According to DFT-PBE, AuCu3-type ScPd3 has a magnetic moment per formula unit of 0.00 μB.
At the DFT-r2SCAN level, Ba2ZnTeO6 [R-3m] shows a net moment per formula unit of 0.00 μB.
At the DFT-r2SCAN level, triclinic Co2Ni3Pt5Cu6 [P1, no. 1] (remark: another spin order may be lower) shows a total magnetic moment of 7.19 μB/formula unit.
According to DFT-r2SCAN, NaCl-type yttrium monoantimonide has a total spin moment of 0.00 μB per formula unit.
According to DFT-PBE, β-iron monoboride [Pnma, no. 62] has a net moment per formula unit of 1.22 μB.
At the DFT-r2SCAN level, hexagonal Li2BeGe [P63/mmc, no. 194] shows a total magnetic moment of 0.00 μB/formula unit.
At the r2SCAN+rVV10 level, hexagonal cesium cadmium tribromide shows a net moment per formula unit of 0.00 μB.
At the DFT-r2SCAN level, tetragonal FeRuPt2 [I4/mmm, no. 139] shows a total magnetic moment per formula unit of 4.2 μB.
According to HSE06+D3, orthorhombic Cs5AsS4 [Cmc21, no. 36] has a magnetic moment of 0.00 μB per formula unit.
At the r2SCAN+rVV10 level, monoclinic NbOI2 (niobium oxydiiodide) [C2, no. 5] shows a total spin moment per formula unit of 0.00 μB.
At the DFT-HSE06 level, NaCl-type plutonium bismuthide (remark: other calculations of this phase find no net moment) shows a magnetic moment of 5.13 μB/formula unit.
According to r2SCAN+rVV10, monoclinic CTeO5 [P21/c, no. 14] has a net magnetic moment of 0.00 μB per formula unit.
At the r2SCAN+rVV10 level, h-gallium monotelluride shows a magnetic moment of 0.00 μB per formula unit.
According to B3LYP, Heusler Fe2MnSi has a total magnetic moment of 0.3 μB/formula unit.
At the DFT-r2SCAN level, Ti6CuHgC3Bi [R3m] (remark: the magnetic order is undecided) shows a magnetic moment of 0.82 μB per formula unit.
At the r2SCAN+rVV10 level, tetragonal AgMg2InTe4 [I-42m, no. 121] shows a magnetic moment of 0.00 μB/formula unit.
According to DFT-r2SCAN, monoclinic (CH4O)(Cl2) [P21, no. 4] has a total magnetic moment per formula unit of 0.00 μB.
According to DFT-r2SCAN, Cr2B [Pnma] has a magnetic moment of 0.00 μB/formula unit.
According to DFT-r2SCAN, orthorhombic Sc5Hf [Amm2, no. 38] has a magnetic moment per formula unit of 2.62 μB.
According to r2SCAN+rVV10, tetragonal ZnInGaTe4 [I-4, no. 82] has a net moment per formula unit of 0.00 μB.
At the DFT-r2SCAN level, monoclinic Cu7Ni4Ti2VO14 [C2/m, no. 12] (remark: the magnetic order is undecided) shows a net moment per formula unit of 8.00 μB.
According to DFT-r2SCAN, gadolinium titanate pyrochlore has a magnetic moment per formula unit of 0.00 μB.
At the HSEsol level, monoclinic LiTiSi2O6 [C2/c, no. 15] shows a total magnetic moment of 1.0 μB/formula unit.
According to r2SCAN+rVV10, tetragonal Sr4CoAu [P4/mmm, no. 123] (remark: another spin order may be lower) has a total magnetization per formula unit of 1.54 Bohr magnetons.